Simulation summary

r2SCAN meta-GGA predicts that In3Ni5 in Cmmm has an energy above the convex hull of 105 meV/atom, a cohesive energy per atom of 3.87 eV per atom, a DOS at the Fermi level of 0.61 per eV per atom, an unrenormalized Sommerfeld coefficient γ_0 of 11.52 mJ/(mol K²) and a density of 9.52 g/cm3.
r2SCAN meta-GGA gives In5IrPu in P4/mmm an energy above the convex hull of 0.0 meV/atom, a cohesive energy per atom of 3.65 eV per atom, a DOS at the Fermi level of 0.52 per eV per atom, an unrenormalized Sommerfeld coefficient γ_0 of 8.54 mJ/(mol K²), a density of 10.33 g/cm3 and a spin-orbit-corrected formation energy per atom of -0.437 eV per atom.
r2SCAN+rVV10 predicts that AgSe2 in C2/m has an energy above the convex hull of 38 meV/atom, a cohesive energy per atom of 2.91 eV per atom, a DOS at the Fermi level of 0.17 per eV per atom, an unrenormalized Sommerfeld coefficient γ_0 of 1.17 mJ/(mol K²) and a density of 6.35 g/cm3.
r2SCAN meta-GGA gives Sc4NiAl in F-43m an energy above the convex hull of 0.0 meV/atom, a cohesive energy per atom of 4.43 eV per atom, a DOS at the Fermi level of 0.82 per eV per atom, an unrenormalized Sommerfeld coefficient γ_0 of 11.52 mJ/(mol K²) and a density of 3.63 g/cm3.
r2SCAN meta-GGA predicts that SrRh4Ge6 in I-42m has an energy above the convex hull of 35 meV/atom, a cohesive energy per atom of 4.81 eV per atom, a DOS at the Fermi level of 0.20 per eV per atom, an unrenormalized Sommerfeld coefficient γ_0 of 5.2 mJ/(mol K²) and a density of 7.89 g/cm3.
r2SCAN meta-GGA predicts that Co8W in I4/mmm has an energy above the convex hull of 148 meV/atom, a cohesive energy per atom of 4.94 eV per atom, a DOS at the Fermi level of 0.99 per eV per atom, an unrenormalized Sommerfeld coefficient γ_0 of 21.06 mJ/(mol K²), a density of 10.71 g/cm3 and a spin-orbit-corrected formation energy per atom of 0.150 eV per atom.
r2SCAN meta-GGA gives D023 Ag3Mg an energy above the convex hull of 0.0 meV/atom, a cohesive energy per atom of 2.71 eV per atom, a DOS at the Fermi level of 0.24 per eV per atom, an unrenormalized Sommerfeld coefficient γ_0 of 2.24 mJ/(mol K²) and a density of 8.29 g/cm3.
r2SCAN+U gives CuMnAm2O6 in P21/c an energy above the convex hull of 99 meV/atom, a DOS at the Fermi level of 0.24 per eV per atom, an unrenormalized Sommerfeld coefficient γ_0 of 5.6 mJ/(mol K²), a density of 10.03 g/cm3 and a spin-orbit-corrected formation energy per atom of -2.456 eV per atom.